DFT results

1. trigonal Mn2AsO6 (P321): r2SCAN+U (remark: has imaginary modes) most imaginary phonon frequency -36 cm-1
2. monoclinic SrHfSiO5 (C2/c): DFT (r2SCAN) (remark: has imaginary modes) most imaginary phonon frequency -21 cm-1, highest phonon frequency 992 cm-1, highest longitudinal phonon frequency at gamma 981 cm-1
3. Sc2(CO3)3 (I213): DFT (r2SCAN) (remark: has imaginary modes) most imaginary phonon frequency -150 cm-1, highest phonon frequency 1631 cm-1
4. YAgMo2O8 (P-1): DFT (r2SCAN) (remark: has imaginary modes) most imaginary phonon frequency -31 cm-1, highest phonon frequency 931 cm-1, highest longitudinal phonon frequency at gamma 931 cm-1
5. tetragonal Ag4ZrSe4 (I-42m): r2SCAN+rVV10 (remark: has imaginary modes) most imaginary phonon frequency -11 cm-1, highest phonon frequency 279 cm-1, highest longitudinal phonon frequency at gamma 279 cm-1
6. tetragonal PrNiSb2 (P4/nmm): DFT (r2SCAN) (remark: has imaginary modes) most imaginary phonon frequency -36 cm-1, highest phonon frequency 207 cm-1
7. triclinic Cr4Al11 (P-1): DFT (r2SCAN) (remark: has imaginary modes) most imaginary phonon frequency -43 cm-1, highest phonon frequency 417 cm-1
8. orthorhombic AgZrF5 (Immm): DFT (r2SCAN) (remark: has imaginary modes) most imaginary phonon frequency -18 cm-1, highest phonon frequency 655 cm-1, highest longitudinal phonon frequency at gamma 655 cm-1
9. SrGaMoO5 (C2/c): r2SCAN+U (remark: has imaginary modes) most imaginary phonon frequency -243 cm-1, highest phonon frequency 821 cm-1
10. K2SrCr2O8 (R-3m): DFT (r2SCAN) (remark: has imaginary modes) most imaginary phonon frequency -58 cm-1, highest phonon frequency 1011 cm-1, highest longitudinal phonon frequency at gamma 1011 cm-1
11. trigonal AgCu(BF4)2 (P-3m1): DFT (r2SCAN) (remark: has imaginary modes) most imaginary phonon frequency -42 cm-1, highest phonon frequency 1156 cm-1, highest longitudinal phonon frequency at gamma 1156 cm-1
12. hexagonal ScIr3B2 (P6/mmm): DFT (r2SCAN) (remark: has imaginary modes) most imaginary phonon frequency -40 cm-1, highest phonon frequency 822 cm-1
13. tetragonal Ba3Tm2O5Cl2 (I4/mmm): DFT (r2SCAN) (remark: has imaginary modes) most imaginary phonon frequency -57 cm-1, highest phonon frequency 741 cm-1, highest longitudinal phonon frequency at gamma 741 cm-1
14. CuCo2F9 (C2): r2SCAN+U (remark: has imaginary modes) most imaginary phonon frequency -70 cm-1, highest phonon frequency 678 cm-1, highest longitudinal phonon frequency at gamma 677 cm-1
15. Y3SbSe6 (Cmc21): r2SCAN+rVV10 (remark: has imaginary modes) most imaginary phonon frequency -33 cm-1, highest phonon frequency 233 cm-1, highest longitudinal phonon frequency at gamma 233 cm-1